Simulation summary

crystal  space group  case  method  remark  result  measured
Sn6Br5Cl7  Amm2  -  r²SCAN+rVV10  -  avg. Bader charge (Sn) 1.30 e; avg. Bader charge (Br) -0.60 e; avg. Bader charge (Cl) -0.69 e  -
BaSiP₂O₈  C2/m, No. 12  interstitial O (Oᵢ), in the growth environment that most promotes this defect  r²SCAN with HSE06 band edges  further charges may be stable  energy of formation for net charge +2 with the electron chemical potential at the VBM 2.97 eV; energy of formation for net charge +1 with the electron chemical potential at the VBM 2.02 eV; energy of formation for net charge 0 with the electron chemical potential at the VBM 3.30 eV; energy of formation for net charge -1 with the electron chemical potential at the VBM 6.65 eV; energy of formation for net charge -2 with the electron chemical potential at the VBM 9.98 eV  -
tetragonal WO₃ (001) deposited on trigonal SrMg₂As₂ (0001)  -  -  r²SCAN+rVV10  -  work of separation W_sep 0.705 J/m^2; minimum distance across the interface d_min 1.94 Å; interface dipole Δ 1.68 eV  -
Sn₂Al₃La₃  Cmcm, No. 63  -  DFT (r2SCAN)  -  ε2^inter(0.5 eV) 40; ε2^inter(0.75 eV) 34; ε2^inter(1 eV) 25; ε2^inter(1.25 eV) 22; ε2^inter(1.5 eV) 21; ε2^inter(2 eV) 17  -
Hf4NO  P21/c  -  hybrid DFT (HSE06)  -  electronic DOS in a window of about ±0.4 eV centered on the Fermi energy 0.326 states/eV per atom  -
SrCl2·6H2O  P321  -  r²SCAN and r²SCAN+rVV10  -  high-frequency relative permittivity 2.37; lattice contribution to the static dielectric constant 3.90; refractive index n 1.54; birefringence 0.051; R (below Eg) 0.045; electronic polarizability αe 16.2 Å³ per formula unit  refractive index 1.5364 (at 589 nm)
GaZrFe₂  Pmma, No. 51  -  DFT (r2SCAN)  -  shear elastic modulus 59.7 GPa; elastic modulus (E) 155 GPa; Poisson's coefficient ν 0.30; ρ_calc 7.43 g/cm³; bulk modulus −V(∂P/∂V) 127 GPa; A^U 0.91  -
Np₂PbRb₃O₉  P3̄m1, No. 164  -  DFT (r2SCAN)  -  energy above the ground-state hull 41 meV/atom; cohesion energy 5.09 eV/atom; ρ_calc 7.43 g/cm³; heat of formation with spin-orbit effects included -2.476 eV/atom  -